We ran r2SCAN on RuCoPbO6 in P312 and found that its cell volume V is 107.9 Å³, its number of atoms in the cell is 9 and its volume per atom is 11.99 Å³. We ran rev-vdW-DF2 on HfNI in Pmmn and found that its cell volume V (6 atoms) is 143.3 Å³. We ran r2SCAN+rVV10 on tetragonal Rh2RbP2 in P4/nmm, tetragonal and found that its cell volume V (10 atoms) is 208.4 Å³. We ran r2SCAN on tetragonal Au8V in I4/mmm, tetragonal (remark: not the ground state) and found that its cell volume V is 312.2 Å³ and its number of atoms in the cell is 18. When rhombohedral GaY3N4 in R-3m, rhombohedral is calculated with AM05, the cell volume V (hexagonal axes, 24 atoms) is 313.0 Å³. When rocksalt YN in Fm-3m, cubic is calculated with r2SCAN, the cell volume V (8 atoms) is 117.4 Å³. We ran revPBE on hexagonal Co2Ge and found that its cell volume V (6 atoms) is 70.58 Å³. We ran PBE on rhombohedral Ta5C2N3 in R-3m, rhombohedral and found that its cell volume V (hexagonal axes) is 329.7 Å³ and its number of formula units Z is 3.